r2SCAN+U gives CoO$_{9}$Sr$_{3}$Ti$_{2}$ (P$\bar{3}$m1, no. 164) a unit-cell volume (Z = 1) of 171.9 Å³ and a volume per atom of 11.46 Å³.

rigid-ion Morse (force field) predicts that GeO$_{8}$Si$_{2}$Sn (P1, no. 1) has a unit-cell volume (12 atoms) of 199.4 Å³.

DFT (PBEsol) predicts that GeSb$_{2}$SnTe$_{5}$ (Cm, no. 8) has a unit-cell volume (18 atoms) of 559.2 Å³ and a volume per atom of 31.06 Å³.

DFT (PBEsol) gives GeN$_{2}$OSi (Cm, no. 8) a unit-cell volume (Z = 4) of 256.4 Å³.

r2SCAN meta-GGA gives Au$_{4}$In$_{3}$SnSr$_{2}$ (P$\bar{4}$m2, no. 115) a unit-cell volume (10 atoms) of 251.3 Å³ and a volume per atom of 25.13 Å³.

DFT (PBEsol) predicts that In$_{2}$MgSe$_{4}$ (I$\bar{4}$, no. 82) has a unit-cell volume of 390.0 Å³ and a number of atoms in the cell of 14.

r2SCAN meta-GGA gives C$_{4}$HfTiW$_{2}$ (P6$_{3}$mc, no. 186) a unit-cell volume (16 atoms) of 171.7 Å³ and a volume per atom of 10.73 Å³.

vdW-DF3-opt2 gives ZnNiSb (F-43m) a unit-cell volume of 205.6 Å³ and a number of atoms in the cell of 12.

r2SCAN meta-GGA gives GeLi$_{2}$PbSe$_{4}$ (Cm, no. 8) a unit-cell volume of 390.1 Å³ and a number of formula units Z of 2.

r2SCAN meta-GGA predicts that Ba$_{7}$Hf$_{4}$O$_{21}$Zn$_{6}$ (F$\bar{4}$3m, no. 216) has a unit-cell volume (152 atoms) of 2280 Å³.

HSE06 hybrid DFT gives AgMg$_{2}$Pt (Cmmm, no. 65) a unit-cell volume (Z = 2) of 133.8 Å³.

r2SCAN meta-GGA gives O$_{12}$Pb$_{3}$Yb$_{4}$ (P$\bar{1}$, no. 2) a unit-cell volume of 256.7 Å³, a number of atoms in the cell of 19 and a volume per atom of 13.51 Å³.

SOGGA11 gives Cd2Be2S3Se (R3m) a unit-cell volume (hexagonal axes) of 500.5 Å³ and a number of formula units Z of 3.

DFT (PBEsol) gives Al$_{5}$Nb (R$\bar{3}$c, no. 167) a unit-cell volume (hexagonal axes, Z = 6) of 578.2 Å³.

LAK predicts that K3P (P63/mmc) has a unit-cell volume of 273.4 Å³, a number of atoms in the cell of 8 and a volume per atom of 34.17 Å³.

PBE+D3 predicts that 1T-Se$_{2}$Sn (P$\bar{3}$m1, no. 164) has a unit-cell volume (3 atoms) of 80.59 Å³.

TPSS gives C$_{4}$CuInN$_{4}$ (P$\bar{4}$3m, no. 215) a unit-cell volume of 227.5 Å³ and a number of formula units Z of 1.

r2SCAN meta-GGA predicts that AuPd (Pmma, no. 51) has a unit-cell volume of 65.12 Å³ and a number of formula units Z of 2.

DFT-LDA gives Ca$_{3}$MgO$_{4}$ (Cmmm, no. 65) a unit-cell volume of 193.9 Å³ and a number of atoms in the cell of 16.

PET-OMat-S (machine-learned potential) gives Cd$_{4}$Se$_{3}$Te (P$\bar{4}$3m, no. 215) a unit-cell volume of 251.7 Å³ and a number of atoms in the cell of 8.

DFT (PBEsol) gives BGa$_{4}$In$_{3}$Sb$_{8}$ (P3m1, no. 156) a unit-cell volume of 470.6 Å³, a number of atoms in the cell of 16 and a volume per atom of 29.41 Å³.

DFT (PBE) gives Li5Mn2Ir7Ga6 (P-4m2) a unit-cell volume of 273.6 Å³ and a number of atoms in the cell of 20.

MACE-MPA-0 (machine-learned potential) predicts that zinc blende CuO has a unit-cell volume (8 atoms) of 92.79 Å³ and a volume per atom of 11.60 Å³.

PET-OMAD-S (machine-learned potential) gives C$_{2}$SiTa (R3m, no. 160) a unit-cell volume (hexagonal axes, 12 atoms) of 146.3 Å³.

WC predicts that BaCaSr$_{4}$ (P4/mmm, no. 123) has a unit-cell volume of 290.1 Å³ and a number of formula units Z of 1.

DFT (PBEsol) predicts that Ge$_{2}$ScY$_{2}$ (P4/mbm, no. 127) has a unit-cell volume of 221.8 Å³ and a number of formula units Z of 2.

r2SCAN+rVV10 predicts that SrSmCuTe3 (Cmcm) has a unit-cell volume (24 atoms) of 721.9 Å³ and a volume per atom of 30.08 Å³.

DFT (PBEsol) gives Mg$_{5}$N$_{8}$Ta$_{3}$ (R$\bar{3}$m, no. 166) a unit-cell volume (hexagonal axes) of 493.9 Å³ and a number of formula units Z of 3.

OFR2 predicts that AsScZr$_{2}$ (Cmcm, no. 63) has a unit-cell volume (Z = 4) of 330.7 Å³.

r2SCAN meta-GGA gives CuMg$_{2}$S$_{4}$Zn (P4mm, no. 99) a unit-cell volume (8 atoms) of 132.1 Å³.

MACE-MPA-0 (machine-learned potential) predicts that AlO$_{3}$Sc (R3m, no. 160) has a unit-cell volume (hexagonal axes) of 159.2 Å³, a number of atoms in the cell of 15 and a volume per atom of 10.62 Å³.

DFT (PBE) gives Cr$_{2}$Ge$_{6}$Mo (C222, no. 21) a unit-cell volume (18 atoms) of 261.7 Å³.